DFT results

compound & space group & case & measured & theory & remark & result \\
\hline
TiTaOs2(110) surface & Fm-3m & - & - & r²SCAN & on (110), with the saddle 0.74 eV below the gas & Ea(H2O(g) dissociative adsorption, r2SCAN) 0.00 eV \\
HfTiS4 & C2/m & - & - & r2SCAN + spin-orbit coupling & The undoped crystal's own electrons and holes change the coefficient by 10 μV/K or more up to 10¹⁸ per cm³ at 600 K and up to 10¹⁹ at 900 K, and the second set's often at heavier doping and lower temperature too. Those values hang on the gap, and on giving electrons and holes the same relaxation time. r2SCAN usually makes a gap too narrow. HSE06 gives these bands a gap of 1.09 eV & S (undoped, 300 K) 70 μV K⁻¹; S (undoped, 600 K) 75 μV K⁻¹; S (undoped, 900 K) 79 μV K⁻¹ \\
Zr2CoRhBi2 & Pm & - & - & r²SCAN & - & average electron effective mass 1.60 m0 \\
CsBH4 (cesium borohydride) & F-43m & (001) face, 3.6 Å thick & - & r²SCAN & - & surface electron affinity 0.55 eV \\
Ba4PdTeI2 & P2/m & - & - & r2SCAN+rVV10 & - & magnetisation μ0M 0.055 T; DOS spin polarization at EF 43 % \\
rutile-type iridium oxide & - & - & - & r²SCAN & - & stiffness coefficient c11 339 GPa; stiffness coefficient c12 280 GPa; stiffness coefficient c13 212 GPa; stiffness coefficient c33 669 GPa; stiffness coefficient c44 117 GPa; stiffness coefficient c66 230 GPa \\
Y6MgRh2 & Immm & - & - & r²SCAN & - & intraband plasma frequency 1.57 eV; Fermi-surface rms average of vF 1.57 ×10⁵ m/s; ρ0 × λ 34.7 ×10⁻¹⁶ Ω m²; smallest principal plasma frequency 1.16 eV; ωp,max 1.98 eV; ρλ along the most favorable axis 22.9 ×10⁻¹⁶ Ω m² \\
IrGaS & Pmn21 & - & - & HSE06 & - & calculated band gap 1.31 eV \\
V2Te2O9 & Fdd2 & Pb substitutional on Te & - & the study of a defect (r2SCAN, against HSE06's band edges) & - & formation energy of the defect with the Fermi level at mid-gap, under growth conditions that favour it 2.46 eV \\
K2SnH5F & I4mm & - & - & SCAN & - & average electron effective mass 0.49 m0 \\
ScNbS4 & C2/m & - & - & HSE06 & - & calculated smallest direct gap 0.35 eV; calculated E_gap with SO coupling 0.31 eV; calculated lowest direct bandgap including spin-orbit interaction 0.31 eV \\
AuIn & Cmcm & - & AuIn (phase not stated): formation enthalpy = -10.8 kcal/mol (298.15 K) & r²SCAN & - & ΔEf -0.27 eV/atom \\
ScInN2 & R-3m & pressure: 10 GPa & - & HSE06 & - & calculated direct gap Eg,dir 4.082 eV \\
Rb2PuI2Br4 & C2/m & - & - & r2SCAN+rVV10 & - & distance between the nearest plutonium and bromine atoms 2.75 Å; distance between the nearest plutonium and iodine atoms 2.99 Å; distance between the nearest rubidium and bromine atoms 3.54 Å \\
AgCd2GaSe4 & Cm & +2% biaxial strain in the (010) plane, other dimensions held & unstrained AgCd2GaSe4 (phase not stated): band gap = 1.7 eV (293 K, approximate value) & LDA & - & calculated band gap 0.00 eV \\
HfVBr6 & P-31m & neutral Hf interstitial, 24-atom supercell & - & PBEsol+SOC & doubtful: the moment doesn't fit the electron count, so bands are partly filled on this k-mesh & total magnetization of the cell 9.363 Bohr magnetons; maximum local spin moment 2.367 Bohr magnetons; largest absolute orbital contribution to an atom's magnetic moment 0.128 Bohr magnetons \\
Rb3CeY3Se8 & R-3m & - & - & r2SCAN+rVV10 & - & principal component of the electric field gradient at the yttrium site 1.36 ×10²¹ V/m²; ηQ(Y) 0.08 \\
ZnIn4P4S & R3m & - & - & r²SCAN & signs depend on the cell's orientation & second harmonic generation (SHG) coefficient d33 72.1 pm/V; second harmonic generation (SHG) coefficient d22 -44.3 pm/V; second harmonic generation (SHG) coefficient d31 -25.4 pm/V \\
Ti3CoNi2 & P4/mmm & - & - & r²SCAN & - & PDOS(EF) of titanium 3d orbitals per eV per atom of Ti 1.02; PDOS(EF) of cobalt 3d orbitals per eV per atom of Co 0.24; PDOS(EF) of nickel 3d orbitals per eV per atom of Ni 0.54 \\
orthorhombic magnesium metasilicate perovskite & - & P substitutional on Si, under the most favorable growth conditions for the defect & - & r2SCAN with HSE06 band edges & - & formation energy with the Fermi level at midgap 2.16 eV \\
Li4FeP2 & Immm & - & - & PBEsol & - & Voigt-Reuss-Hill Poisson ratio ν_VRH 0.285; longitudinal wave velocity of the polycrystalline aggregate 3.920 km/s; transverse elastic wave velocity in the polycrystal 2.149 km/s; θD from the mean sound velocity 260.2 K \\
BaMg5Bi4 & P-3m1 & interstitial H & - & DD-RSH-CAM & - & (+/−) thermodynamic transition level above the valence band edge 0.42 eV; (+/−) thermodynamic transition level below the conduction band edge 0.13 eV \\
Ba2Si3O8 & P21/c & (001) surface, ending in O over Ba, 2 O, BaSi, O, 2 O, Si, 2 O, Si, Si, 2 O, Si, 2 O, O, BaSi and O, from the bulk band edges & - & HSE06 & - & valence band maximum below the vacuum level 6.43 eV \\
Ba4Nb2O9 & P321 & - & - & r²SCAN & - & magnetic moment 0.00 μB per atom \\
CaNi3(P2O7)2 & P21/c & - & - & r2SCAN+U & - & average vibrational frequency of the calcium atoms 168 1/cm; average vibrational frequency of the nickel atoms 214 1/cm; average vibrational frequency of the phosphorus atoms 648 1/cm; average vibrational frequency of the oxygen atoms 533 1/cm \\
tetragonal RuO2(110)/cubic Ca3SnO(110) stack & - & - & - & r2SCAN+rVV10 & - & smallest cross-interface atomic separation 2.12 Å; dipole potential step across the interface 3.27 eV \\
BiAuOS & P21 & - & - & r²SCAN & - & B/G 1.95; vl 2.10 km/s; transverse acoustic velocity 1.16 km/s; Debye-averaged speed of sound 1.29 km/s; TD 139 K; minimum lattice thermal conductivity κ_min 0.32 W/m·K \\
fluorite-type purple plague & - & Ta substitutional on Al, site fraction 1/32 & - & LDA & doubtful & average DOS within approximately ±0.4 eV of the Fermi level 0.342 states/eV per atom \\
GaAl4As5 & I-4m2 & - & - & PET-OMAD-S (machine-learned potential) & - & atomic volume 22.9 A^3/atom \\
Sr2NiPd & R3m & - & - & r2SCAN+rVV10 & - & calculated band gap 0.00 eV \\
LaAs2 (lanthanum diarsenide) & Cc & Te substitutional on As, site at 0.2 0.38 0.1, multiplicity 4, Wyckoff letter a & - & r2SCAN with HSE06 band edges & further charges may be stable & (+/0) thermodynamic transition level above the valence band edge 1.04 eV; (+/0) thermodynamic transition level below the conduction band edge 0.01 eV \\
orthorhombic Mo2C(101)/rhombohedral KHoS2(0001) stack & - & - & - & r2SCAN+rVV10 & - & smallest cross-interface atomic separation 2.65 Å; dipole potential step across the interface 3.74 eV \\